Simulation summary

Crystal & Space group & Case & Method & Remark & Result \\
\hline
Zr4WZn3 & P4/mmm, no. 123 & - & r2SCAN meta-GGA & - & 400–700 nm absorption cross section per volume of a sphere in water in the small-particle limit 12 μm²/μm³; 700–1350 nm absorption cross section per volume of a sphere in water in the small-particle limit 5.5 μm²/μm³ \\
Ba2Ge2Si & C2/m & - & r2SCAN meta-GGA & - & Re ε_r at 633 nm wavelength 4.2; ε″(633 nm) 12 \\
F-43m AgI(110) on I-42d AgInTe2(110) & - & - & r2SCAN+rVV10 with dielectric-dependent hybrid r2SCAN band edges & not checked against measurements & valence-band edge of the film above that of the substrate -0.97 eV; conduction-band edge of the film above that of the substrate 1.07 eV \\
YPdAs & Pnma, no. 62 & - & r2SCAN + spin-orbit coupling & The undoped crystal's own electrons and holes change the coefficient by 10 μV/K or more up to 10¹⁹ per cm³ at 300 K, up to 10²⁰ at 600 K and up to 10²⁰ at 900 K, and the second set's often at heavier doping and lower temperature too. Those values, of which some even have their sign reversed, hang on the gap, and on giving electrons and holes the same relaxation time. r2SCAN can close a real gap. HSE06 gives these bands a gap of 0.02 eV & intrinsic electrical conductivity divided by the relaxation time at room temperature 2.9 ×10¹⁸ per Ω m s; intrinsic electrical conductivity divided by the relaxation time at 600 K 7.8 ×10¹⁸ per Ω m s; intrinsic electrical conductivity divided by the relaxation time at 900 K 13 ×10¹⁸ per Ω m s \\
Ca2Nb2O7 & P-1, no. 2 & - & r2SCAN meta-GGA & - & electron effective mass along a direction 17° from [1−10] 9.3 m_0; effective electron mass along a direction 20° from [010] 11 m_0; electron m* at 7° relative to the c axis 32 m_0 \\
Sc2ZnIn & Fm-3m, no. 225 & - & DFT (PBEsol) & - & atomic volume 19.8 Å^3/atom \\
Y2ZrAl6 & P6/mmm, no. 191 & on the lattice of Sc2ZrAl6 & DFT (PBEsol) & - & density of states within about 0.2 eV of the Fermi energy 0.308 states/eV per atom \\
Sr2Pd4ZnSi3 & P-4m2 & - & r2SCAN meta-GGA & - & ω_p 4.7 eV; rms Fermi velocity √⟨v_F²⟩ 0.57 ×10⁶ m/s; spin-summed density of states at the Fermi energy 0.48 per eV per atom; electron-phonon coupling parameter λ_ep 0.68; λ_tr 0.75; phonon energy ħω where cumulative λ_tr(ω) reaches λ_tr/2 9.0 meV \\